compound; symmetry; system; theory; remark; result; experimental value
ScPd8In2; C2/m; -; r²SCAN; -; "interband imaginary permittivity ε″ at 0.5 eV 90; interband imaginary permittivity ε″ at 0.75 eV 58; interband imaginary permittivity ε″ at 1 eV 37; interband imaginary permittivity ε″ at 1.25 eV 28; interband imaginary permittivity ε″ at 1.5 eV 23; interband imaginary permittivity ε″ at 2 eV 19"; -
SmAsO4; I41/a; holes; HSE06; -; "900 K Seebeck coefficient when doped to 1e+18 carriers per cubic centimeter 877 μV/K; 900 K Seebeck coefficient when doped to 1e+19 carriers per cubic centimeter 678 μV/K; 900 K Seebeck coefficient when doped to 1e+20 carriers per cubic centimeter 480 μV/K; 900 K Seebeck coefficient when doped to 1e+21 carriers per cubic centimeter 284 μV/K"; -
HfZr2Ru3; P4/mmm; -; PBEsol; -; "ρλ figure of merit for basal-plane transport 16.73 10⁻¹⁶ Ω m²; product of resistivity and electron mean free path along the c direction 19.10 10⁻¹⁶ Ω m²; Poisson's ratio from the Hill-averaged bulk and shear moduli 0.306; polycrystalline longitudinal sound velocity 5.436 km s⁻¹; aggregate shear-wave velocity VS 2.876 km s⁻¹; Debye temperature from elastic constants 374.0 K"; -
gallium(III) sulfide (Ga2S3); P-3c1; -; r²SCAN+rVV10; -; "effective hole mass mh* along the direction of smallest mass 1.09 m₀; mh* along the heaviest direction 11.17 m₀; depth of the highest opposite-spin valence state below the valence band maximum 0.00 eV; vertical energy spacing from the valence band edge to the next band below 0.07 eV"; -
MnCo7; Fm-3m; -; TM; -; "density of electronic states g(E) within roughly 0.2 eV on either side of the Fermi level 0.870 states/eV per atom; degree of spin polarisation around EF -38.68 %; highest spin moment of any atom 2.924 μB"; -
MgTe2O5; Pbcn; lithium-on-magnesium substitution, in the growth that favours it most; r²SCAN with HSE06 band edges; -; midgap formation energy -0.27 eV; -
zirconium molybdate (ZrMo2O8); P-3m1; -; r²SCAN; -; "distance to the convex hull 6 meV/atom; atomisation energy per atom 6.14 eV per atom; crystal density 3.71 g/cm^3"; ZrMo2O8 (monoclinic, C2/c): density 4.771 g/cm³ (powder, X-ray density, X-ray diffraction)
Ta3TiC2Ge2; P3m1; -; PET-MAD-S 1.6 (machine-learned potential); -; "C44 142.1 GPa; Poisson's ratio from the Hill-averaged bulk and shear moduli 0.299; polycrystalline longitudinal sound velocity 5.034 km s⁻¹; aggregate shear-wave velocity VS 2.696 km s⁻¹; Debye temperature from elastic constants 373.3 K"; -
β-gallium(III) oxide; C2/m; chlorine-indium pair (Cl_{O}–In_{Ga}); r²SCAN; -; pair binding energy (positive means attraction) for Cl_{O}^+1 + In_{Ga}^0 ⇌ (Cl_{O}–In_{Ga})^+1 -0.14 eV; -
AlVTe2O8; P2_1/c; -; r²SCAN+rVV10; -; "mh at 9° to [100] 5.8 m₀; b-axis hole mass mh,b 8.6 m₀; hole effective mass at 9 degrees from the direction perpendicular to the ab plane 10 m₀"; -
Ba2Co(BO3)2; C2/m; at 600 K; r²SCAN+U; -; "cubic force at classical thermal amplitudes (% of harmonic) 20; percentage contribution of four-phonon processes to the scattering of heat-carrying phonons 31; percentage of κ_lat carried by phonon coherences 33"; -
ZnSnSe3; R-3; -; HSE06; doubtful: it relaxed to a cell whose proportions differ from the given one's by over 8%; volume per atom 26.8 Å³ per atom; -
Sr2Au3Al5; Ibam; -; r²SCAN; metallic, and in good metals electrons carry most of the heat; "Pugh ratio (K/G) 2.18; P-wave velocity VP 4.17 km s⁻¹; shear-wave speed cs 2.23 km s⁻¹; average acoustic velocity 2.49 km s⁻¹; θ_Debye 267 K; κ_min 0.63 W/mK"; -
SrPd3Rh4O12; Im-3; -; r²SCAN; -; "net magnetization 0.11 T; spin polarisation at the Fermi level -69 %"; -
L21 Ir2MnGa; -; -; r²SCAN; -; net magnetic moment μ 0.00 μB per atom; -
LaScCo4Ni2C2; I4/mmm; -; HSE06; -; "density of electronic states g(E) within roughly 0.4 eV on either side of the Fermi level 0.253 states/eV per atom; largest normal-mode wavenumber at the simulation cell's Brillouin-zone center 704.0 cm^-1"; -
CuAuAl2O4; P-6m2; at 600 K; r²SCAN; -; "lattice thermal conductivity κL 15 W/mK; lattice contribution to thermal conductivity in the isotopically pure limit 15 W/mK; κL at 100 nm grain size 11 W/mK; phononic thermal diffusivity 4.1 mm²/s; isochoric volumetric heat capacity 3.59 MJ/(m³ K); heat-capacity-weighted mean anharmonic linewidth relative to frequency (%) 3.1"; -
WZrS2Se2; P3m1; +0.8% biaxial strain in the (0001) plane; HSE12s; -; computed band gap Eg 0.00 eV; -
BaMnSe2; P21/c; -; r²SCAN+rVV10; -; "maximum spin moment within an atomic sphere 4.18 μB; average spin splitting within 1 eV below the valence band maximum 0.033 eV; average spin splitting within 1 eV above the conduction band minimum 0.031 eV; energy change from the most favourable altermagnetic order to the most favourable competing order -0.1 meV per magnetic atom"; -
TlGdMnS3; Cmcm; -; r²SCAN+rVV10; -; energy separation to the next valence band of the same spin 0.13 eV; -
PtS2; P63mc; -; r²SCAN+rVV10; -; ΔHf -0.44 eV per atom; PtS2 (P-3m1): formation enthalpy -26.64 kcal/mol (298 K)
Hf2Ta4Ga3C3; C2/c; -; r²SCAN; -; volume per atom 14.7 Å³ per atom; -
Nb(O2)F5; Imm2; -; r²SCAN+rVV10; -; effective mass of electrons 4.70 m₀; -
Hf2Ni9Sb; P4/mmm; -; r²SCAN; metallic, and in good metals electrons carry most of the heat; "Pugh ratio (K/G) 2.10; P-wave velocity VP 5.35 km s⁻¹; shear-wave speed cs 2.89 km s⁻¹; average acoustic velocity 3.22 km s⁻¹; θ_Debye 413 K; κ_min 1.1 W/mK"; -
Sr2CaAg6; P6/mmm; -; r²SCAN; -; "unscreened Drude plasma energy 5.21 eV; smallest principal value of unscreened ħω_p 4.37 eV; lowest plasmon frequency 4.04 eV; energy width of the transparent range above the plasmon 0.00 eV; negative of the ratio of the real to the imaginary part of the permittivity at 633 nm 0.82; percentage of solar radiation absorbed by an opaque slab 33 %"; -
CuSc5S4; C2/m; -; r²SCAN; -; "average Bader charge of Cu -1.79 e; average Bader charge of Sc 1.62 e; average Bader charge of S -1.57 e"; -
BaSr4Au2O8; I4/mmm; -; GW (G0W0@r²SCAN); -; "computed smallest valence-to-conduction band separation at the same k-point 3.35 eV; Z_VBM 0.76; renormalisation factor Z at the conduction-band minimum 0.81; computed band gap with SOC 3.31 eV; computed direct band gap with SOC 3.31 eV"; -
ordered Ba0.5Sr1.5Zn; P4mm; -; PBEsol; -; "C33 30.86 GPa; C44 12.61 GPa; Poisson's ratio from the Hill-averaged bulk and shear moduli 0.213; polycrystalline longitudinal sound velocity 3.027 km s⁻¹; aggregate shear-wave velocity VS 1.827 km s⁻¹; Debye temperature from elastic constants 181.3 K"; -
ZrTa2Mn9; R-3m; -; r²SCAN; -; volume per atom 14.7 Å³ per atom; -
TiCuGaSi; P4/nmm; -; r²SCAN; -; "Cu–Si nearest-neighbor distance 2.45 angstrom; Ga–Ga nearest-neighbor distance 2.58 angstrom; Ti–Si nearest-neighbor distance 2.63 angstrom"; -
NaFeO6Cl; P312; -; TASK; doubtful; hole effective mass (harmonic mean over directions) 2.103 m₀; -
AgGaSiSe4; I-4; -; r²SCAN+rVV10; -; computed smallest valence-to-conduction band separation at the same k-point 2.31 eV; -